{"compound": "Ru-Cu-Co-Al compound RuCuCo2Al4", "space_group": "I4/mmm, No. 139", "method": "BLYP", "unit-cell volume (Z = 2) [Å³]": 209.9}
{"compound": "Ag-Cu-Zn compound Ag4CuZn5", "space_group": "P4/mmm, No. 123", "method": "DFT-r2SCAN", "unit-cell volume (Z = 1) [Å³]": 148.9}
{"compound": "IBr3", "space_group": "P-1, No. 2", "method": "PET-OMAD-S+D3(BJ) (machine-learned potential)", "unit-cell volume (Z = 2) [Å³]": 248.1}
{"compound": "Zr3SiC", "space_group": "Pm-3m, No. 221", "method": "DFT (LDA)", "unit-cell volume [Å³]": 84.74, "number of formula units Z": 1}
{"compound": "zinc-blende boron monophosphide", "method": "PBE+D3", "unit-cell volume (8 atoms) [Å³]": 94.58}
{"compound": "SrLi4Ge3", "space_group": "P4/mmm", "method": "DFT-PBEsol", "unit-cell volume (Z = 1) [Å³]": 162.5}
{"compound": "Sc-W-Ru compound ScWRu", "space_group": "Imma, No. 74", "method": "DFT-PBEsol", "unit-cell volume [Å³]": 203.0, "number of atoms in the cell": 12, "volume per atom [Å³]": 16.91}
{"compound": "rutile-type iridium dioxide", "method": "SevenNet-0 (machine-learned potential)", "unit-cell volume (6 atoms) [Å³]": 65.98, "volume per atom [Å³]": 11.00}
{"compound": "vanadium germanide V5Ge3", "space_group": "I4/mcm, No. 140", "method": "MACE-MPA-0 (a learned potential that was trained on PBE), at its own relaxed structure and not DFT's", "unit-cell volume [Å³]": 441.0, "number of atoms in the cell": 32}
{"compound": "SiO(SO3)", "space_group": "Pmc21, No. 26", "method": "r²SCAN+rVV10", "unit-cell volume [Å³]": 179.2, "number of formula units Z": 2}
{"compound": "SrGa2B2N", "space_group": "I4/mmm", "method": "DFT-r2SCAN", "unit-cell volume [Å³]": 162.1, "number of atoms in the cell": 12}
{"compound": "Ca2BiO2(AsO4)", "space_group": "Cmc21", "method": "DFT-r2SCAN", "unit-cell volume [Å³]": 587.6, "number of formula units Z": 4}
{"compound": "InAlB2N4", "space_group": "P3m1, No. 156", "method": "vdW-DF", "unit-cell volume [Å³]": 77.90, "number of atoms in the cell": 8}
{"compound": "Sc6YN7", "space_group": "I4/mmm", "method": "r²SCAN+SOC", "unit-cell volume (28 atoms) [Å³]": 333.3}
{"compound": "B2 RuGa", "space_group": "Pm-3m", "method": "r²SCANh", "unit-cell volume [Å³]": 26.74, "number of formula units Z": 1}
{"compound": "Li2SrGeSe2S2", "space_group": "Fmm2, No. 42", "method": "DFT-HSE06", "unit-cell volume [Å³]": 721.8, "number of atoms in the cell": 32}
{"compound": "Y2H2Se3S", "space_group": "Pm, No. 6", "method": "MACE-MPA-0+D3(BJ) (machine-learned potential)", "unit-cell volume (8 atoms) [Å³]": 183.6}
{"compound": "HfNbSe2Te2", "space_group": "P-3m1, No. 164", "method": "HSE06+D3(BJ)", "unit-cell volume [Å³]": 140.8, "number of formula units Z": 1}
{"compound": "Hf-Ta-Pt compound HfTaPt4", "space_group": "Cmmm, No. 65", "method": "TM", "unit-cell volume (Z = 2) [Å³]": 196.4, "volume per atom [Å³]": 16.37}
{"compound": "barium tin oxide BaSnO", "space_group": "P4/nmm, No. 129", "method": "r²SCAN+rVV10", "unit-cell volume [Å³]": 143.2, "number of formula units Z": 2}
{"compound": "Ba-Ga-Al compound BaGa2Al4", "space_group": "Cmmm, No. 65", "method": "DFT (LDA)", "unit-cell volume [Å³]": 283.4, "number of atoms in the cell": 14}
{"compound": "BeB5P3", "space_group": "P3m1", "method": "DFT-PBE", "unit-cell volume [Å³]": 91.17, "number of formula units Z": 1}
{"compound": "Ta-V-Al compound TaVAl6", "space_group": "Cmmm, No. 65", "method": "PET-OMAD-S (machine-learned potential)", "unit-cell volume [Å³]": 721.8, "number of atoms in the cell": 48, "volume per atom [Å³]": 15.04}
{"compound": "GeCu2O4", "space_group": "Fddd, No. 70", "method": "DFT-PBEsol", "remark": "doubtful: it relaxed to a cell whose proportions differ from the given one's by over 8%", "unit-cell volume (Z = 8) [Å³]": 614.7, "volume per atom [Å³]": 10.98}